Simulation summary

When a complex of oxygen-site nitrogen and germanium-site silicon (N_O–Si_Ge) in argutite (germanium(IV) oxide) is calculated with HSE06 hybrid DFT (remark: N_O–Si_Ge(+5) may not be converged; N_O–Si_Ge(+4) has rearranged away from the named sites), the transition level above valence band (+5/+4) is 0.35 eV and the transition level below conduction band (+5/+4) is 3.39 eV.

When the (01-15) facet of rhombohedral CoFe (R-3m, #166) is calculated with r2SCAN meta-GGA, the surface energy is 2.48 J/m2.

We ran r2SCAN+rVV10 on orthorhombic BaMg2Se4Zn (Cmcm, #63) and found that its electrons per atom (filled shells, Ba 5p) is 6.0, its band centre from the valence band top (filled shells, Ba 5p) is -12.62 eV, its electrons per atom (filled shells, Zn 3d) is 10, its band centre from the valence band top (filled shells, Zn 3d) is -6.84 eV, its electrons per atom (filled shells, Se 4p) is 5.4 and its band centre from the valence band top (filled shells, Se 4p) is -2.06 eV.

When Sn2PtS3Se3 (P3m1) (-1% uniaxial strain along [1-100]) is calculated with rev-vdW-DF2, the theoretical band gap is 0.00 eV.

We ran TASK on orthorhombic AsNiZr (Cmcm, #63) (+1.6% (001) biaxial strain, out-of-plane dimension fixed) and found that its density of states within about 0.2 eV of the Fermi level is 0.725 states/eV per atom.

When monoclinic N5Zr6 (C2/m, #12) is calculated with r2SCAN meta-GGA, the net magnetic moment is 0.00 μB/atom.

When orthorhombic RhYZn (Cmcm, #63) is calculated with r2SCAN meta-GGA, the elastic constant (C11) is 167 GPa, the elastic constant (C12) is 90.9 GPa, the elastic constant (C13) is 99.3 GPa, the elastic constant (C22) is 166 GPa, the elastic constant (C23) is 75.8 GPa and the elastic constant (C33) is 138 GPa.

When orthorhombic Ag5La3Zn6 (Immm, #71) is calculated with r2SCAN meta-GGA, the volume is 20.5 Å³/atom.